First-principles data

According to r²SCAN, Ba1 La2 O5 Pt1 (P4/mbm) has a vibrational contribution to the entropy at 50 K of 27.0 J/(mol K), a vibrational contribution to the entropy at 100 K of 83.7 J/(mol K), a vibrational contribution to the entropy at 200 K of 180.9 J/(mol K), a vibrational contribution to the entropy at 298 K of 252.9 J/(mol K), a vibrational contribution to the entropy at 600 K of 396.0 J/(mol K) and a vibrational contribution to the entropy at 1000 K of 507.6 J/(mol K).
According to r²SCAN+rVV10, Ba5 Bi6 In2 (Pbam) has a distance to the convex hull of 0.0 meV/atom, an atomization energy per atom of 3.37 eV atom⁻¹, a D(E_F) of 0.04 per eV per atom, a Sommerfeld parameter γ from the bare DOS at E_F of 1.2 mJ/(mol K²), a calculated density of 6.95 g/cc and an E_form (SOC) of -0.927 eV atom⁻¹.
According to r²SCAN+rVV10, Bi2 Cs1 Pb1 Tl1 (I-4m2) has a distance to the convex hull of 0.0 meV/atom, an atomization energy per atom of 2.54 eV atom⁻¹, a D(E_F) of 0.29 per eV per atom, a Sommerfeld parameter γ from the bare DOS at E_F of 3.40 mJ/(mol K²), a calculated density of 8.18 g/cc and an E_form (SOC) of -0.288 eV atom⁻¹.
At the r²SCAN+rVV10 level, Cl1 In1 O3 Te1 (P21/c) shows a vibrational contribution to the entropy at 50 K of 14.4 J/(mol K), a vibrational contribution to the entropy at 100 K of 46.2 J/(mol K), a vibrational contribution to the entropy at 200 K of 105.0 J/(mol K), a vibrational contribution to the entropy at 298 K of 150.0 J/(mol K), a vibrational contribution to the entropy at 600 K of 243.0 J/(mol K) and a vibrational contribution to the entropy at 1000 K of 316.8 J/(mol K).
According to PBEsol+DMFT, CV2 (P-3m1) has an electronic specific heat coefficient of 3.123 mJ/(mol K²). In the lab, VC0.5 (alloy, orthorhombic, Pbcn) shows a Sommerfeld coefficient of 2.27 mJ/(mol K²).
According to r²SCAN+rVV10, Ca2 La1 Se3 (P-3m1) has a distance to the convex hull of 35 meV/atom, an atomization energy per atom of 5.07 eV atom⁻¹, a D(E_F) of 0.27 per eV per atom, a Sommerfeld parameter γ from the bare DOS at E_F of 3.84 mJ/(mol K²) and a calculated density of 4.76 g/cc.
At the r²SCAN level, C1 Hf1 Ti2 (R-3m) shows a distance to the convex hull of 89 meV/atom, an atomization energy per atom of 6.32 eV atom⁻¹, a D(E_F) of 0.69 per eV per atom, a Sommerfeld parameter γ from the bare DOS at E_F of 6.52 mJ/(mol K²), a calculated density of 7.73 g/cc and an E_form (SOC) of -0.492 eV atom⁻¹.
At the PBEsol+DMFT level, C4 Mo1 Si1 Zr2 (P3m1) shows an electronic specific heat coefficient of 10.320 mJ/(mol K²).
At the r²SCAN level, La5 Sn3 Sr1 (P63/mcm) shows a distance to the convex hull of 25 meV/atom, an atomization energy per atom of 4.19 eV atom⁻¹, a D(E_F) of 0.53 per eV per atom, a Sommerfeld parameter γ from the bare DOS at E_F of 11.34 mJ/(mol K²), a calculated density of 6.38 g/cc and an E_form (SOC) of -0.718 eV atom⁻¹.
According to r²SCAN, Ge1 Li4 Si1 Zn2 (P-6m2) has a distance to the convex hull of 0.0 meV/atom, an atomization energy per atom of 2.58 eV atom⁻¹, a D(E_F) of 0.08 per eV per atom, a Sommerfeld parameter γ from the bare DOS at E_F of 1.60 mJ/(mol K²) and a calculated density of 3.39 g/cc.
According to r²SCAN, harmonic, at constant volume, Cu1 Sc1 Te3 Zn1 (C2/m) (element: Cu) has a r²SCAN-calculated harmonic lattice heat capacity C_v at 298 K of 144.6 J/(mol K).
At the r²SCAN level, ordered Ge0.125Si0.875 (Pmm2) shows a frequency of the lowest Γ-point optical mode (negative values denote imaginary frequencies) of 112.4 cm-1, a directionally averaged linear coefficient of thermal expansion (CTE) at 300 K of 3.160 10⁻⁶/K, a Grüneisen γ(300 K) of 0.546, a C_p at 300 K of 20.18 J/(mol K) and an entropy at 298.15 K of 20.02 J/(mol K).
At the r²SCAN+U level, Ca1 Mg30 O32 V1 (P4/mmm) shows a heat capacity at constant volume (50 K) of 32 J/(mol K), a heat capacity at constant volume (100 K) of 269 J/(mol K), a heat capacity at constant volume (200 K) of 870 J/(mol K), a heat capacity at constant volume (298 K) of 1184 J/(mol K), a heat capacity at constant volume (600 K) of 1472 J/(mol K) and a heat capacity at constant volume (1000 K) of 1549 J/(mol K).
According to r²SCAN, Al1 Ir1 Rh1 Ta1 (I-4m2) has a distance to the convex hull of 65 meV/atom, an atomization energy per atom of 6.87 eV atom⁻¹, a D(E_F) of 0.21 per eV per atom, a Sommerfeld parameter γ from the bare DOS at E_F of 1.96 mJ/(mol K²), a calculated density of 14.07 g/cc and an E_form (SOC) of -0.846 eV atom⁻¹.
According to r²SCAN, Zr4Ga2S (C2/m) has a distance to the convex hull of 30 meV/atom, an atomization energy per atom of 5.44 eV atom⁻¹, a D(E_F) of 0.69 per eV per atom, a Sommerfeld parameter γ from the bare DOS at E_F of 11.34 mJ/(mol K²) and a calculated density of 6.52 g/cc.
According to PBEsol+DMFT, a (110) film of WNi2 (about 11 Å thick ({111} on the underlying cubic axes), with Pd for the outermost Ni) has an electronic specific heat coefficient of 5.256 mJ/(mol K²).